When rhombohedral Er7IrI12 [R-3] is calculated with r²SCAN+rVV10 shifted to the HSE06 gap (remark: 4f levels left out), the calculated absorption onset energy minus bandgap is 0.14 eV, the direct optical absorption onset E_onset at 10 μm⁻¹ is 1.22 eV, the optical absorption coefficient for vertical transitions at a wavelength of 589 nm is 5.4 per μm and the ideal solar cell efficiency for a 0.5 μm thick absorber with direct absorption only is 19.9 %.
We ran MACE-MPA-0 (machine-learned potential) on tetragonal UNi5Al2 [I4/mmm] and found that its formation energy from the elements is -0.4 eV atom⁻¹.
When tetragonal Cd2PoSe [P-4m2] is calculated with r²SCAN+rVV10, the average net Bader charge per Cd atom is 0.66 e, the average net Bader charge per Po atom is -0.50 e and the average net Bader charge per Se atom is -0.81 e.
When tetragonal BaAgGa2Al [I-4m2] is calculated with DFT (r2SCAN), the Al quadrupolar coupling constant C_Q (absolute value) is 4.11 MHz and the highest pure quadrupole resonance frequency of aluminum is 1.23 MHz.